DFT results

r²SCAN+rVV10 gives Ga2S3 [#109] (at 300 K) a lattice thermal conductivity within one 100 nm grain (a) of 3.1 W/(m K), a lattice thermal conductivity within one 100 nm grain (b) of 3.1 W/(m K) and a lattice thermal conductivity within one 100 nm grain (c) of 2.2 W/(m K).
r²SCAN+rVV10 gives BaYCuTe3 [#63] (at 300 K) a lattice thermal conductivity within one 100 nm grain (a) of 2.0 W/(m K), a lattice thermal conductivity within one 100 nm grain (b) of 0.67 W/(m K) and a lattice thermal conductivity within one 100 nm grain (c) of 1.1 W/(m K).
r²SCAN+rVV10 gives CdIn2GeAs4 [#121] (at 300 K) a lattice thermal conductivity within one 100 nm grain (a) of 3.8 W/(m K), a lattice thermal conductivity within one 100 nm grain (b) of 3.8 W/(m K) and a lattice thermal conductivity within one 100 nm grain (c) of 3.3 W/(m K).
r²SCAN predicts that AgPd(SO4)2 [C2/m] (at 300 K) has a lattice thermal conductivity within one 100 nm grain (c) of 0.86 W/(m K).
r²SCAN+rVV10 predicts that TiAt2 [#164] (at 300 K) has a lattice thermal conductivity within one 100 nm grain (a) of 3.2 W/(m K), a lattice thermal conductivity within one 100 nm grain (b) of 3.2 W/(m K) and a lattice thermal conductivity within one 100 nm grain (c) of 0.55 W/(m K).
r²SCAN+rVV10 gives kermesite (Sb2OS2) [P-1] (at 300 K) a lattice thermal conductivity within one 100 nm grain (a) of 1.0 W/(m K), a lattice thermal conductivity within one 100 nm grain (b) of 3.6 W/(m K) and a lattice thermal conductivity within one 100 nm grain (c) of 0.86 W/(m K).
r²SCAN gives gamma-BiB3O6 [#14] (at 300 K) a lattice thermal conductivity within one 100 nm grain (a) of 3.5 W/(m K), a lattice thermal conductivity within one 100 nm grain (b) of 2.7 W/(m K) and a lattice thermal conductivity within one 100 nm grain (c) of 2.7 W/(m K).
r²SCAN+rVV10 gives LaCuTe2 [#14] (at 300 K) a lattice thermal conductivity within one 100 nm grain (a) of 0.83 W/(m K), a lattice thermal conductivity within one 100 nm grain (b) of 1.4 W/(m K) and a lattice thermal conductivity within one 100 nm grain (c) of 0.98 W/(m K).
r²SCAN gives Ti3Ni4Bi2Sb2 [#121] (at 300 K) a lattice thermal conductivity within one 100 nm grain (a) of 4.1 W/(m K), a lattice thermal conductivity within one 100 nm grain (b) of 4.1 W/(m K) and a lattice thermal conductivity within one 100 nm grain (c) of 3.5 W/(m K).
r²SCAN predicts that LiTaO2 [#194] (at 300 K) has a lattice thermal conductivity within one 100 nm grain (a) of 25 W/(m K), a lattice thermal conductivity within one 100 nm grain (b) of 25 W/(m K) and a lattice thermal conductivity within one 100 nm grain (c) of 2.9 W/(m K).
r²SCAN+rVV10 gives CoMnSe2 [P-4m2] (at 300 K) a lattice thermal conductivity within one 100 nm grain (a) of 3.8 W/(m K), a lattice thermal conductivity within one 100 nm grain (b) of 3.8 W/(m K) and a lattice thermal conductivity within one 100 nm grain (c) of 0.71 W/(m K).
r²SCAN+rVV10 gives ZrGeSe3S [#36] (at 300 K) a lattice thermal conductivity within one 100 nm grain (a) of 10 W/(m K), a lattice thermal conductivity within one 100 nm grain (b) of 0.57 W/(m K) and a lattice thermal conductivity within one 100 nm grain (c) of 2.3 W/(m K).